[HSE03] In7Pd5 (I4mm, no. 107): cell volume V = 494.7 Å³, number of atoms in the cell = 24, volume per atom = 20.61 Å³